Compound  Space group  System  Functional  Remark  Result
face-centered cubic Pt(111)/β-TeO₃(0001) interface  -  -  r2SCAN+rVV10 with HSE06 band edges  this method failed a lab check: a barrier's change between two metals on one substrate  barrier height ΦBn 0.321 eV; barrier height ΦBp 2.83 eV
Na₂HgTe₂ (sodium mercury telluride)  P2₁/m  with the lattice vectors of In₂HgTe₂  PET-OMat-S (machine-learned potential)  without LO-TO splitting  maximum zone-center phonon frequency (no LO-TO splitting) 171 cm-1
C₂₀H₁₃N₃S  P-1  -  HSE06  -  calculated band gap 3.17 eV
CuAl₅ intermetallic  P4/mmm  -  r2SCAN  -  Cu 3d electron count per atom (filled states) 9.7; DOS-weighted average of E − EF over occupied Cu 3d states -4.16 eV; Al 3p electron count per atom (filled states) 2.2; DOS-weighted average of E − EF over occupied Al 3p states -4.53 eV
CaMg2P2  P-3m1  -  a fit to the RPA's screening (on r2SCAN's bands)  -  inverse screening length μ 1.20 Å⁻¹
Mg3ZnS4  P-43m  -  r2SCAN  no self-trapped carrier was found  EST(h⁺) 0.00 eV
Sc₅SbSe₅  C2/m  -  r2SCAN  -  stiffness matrix element C11 130 GPa; stiffness matrix element C12 24.8 GPa; stiffness matrix element C13 40.3 GPa; stiffness matrix element C22 171 GPa; stiffness matrix element C23 25.7 GPa; stiffness matrix element C33 140 GPa
TiNi₉In₂ intermetallic  P4/mmm  -  r2SCAN  -  unscreened plasma energy of the conduction electrons 2.99 eV; lowest principal unscreened plasma frequency 2.63 eV; ħω of the lowest plasmon 13.03 eV; −ε1/ε2 at 633 nm 0.54; solar absorptance of an opaque sample 34 %; fraction of daylight transmitted by a 10-nm-thick film 20 %